PBEsol, quasi-harmonic to first order, at constant pressure predicts that calcite-type GaBO3 (R-3c) has a heat capacity at constant pressure at 300 K by PBEsol of 78.0 J/(mol K).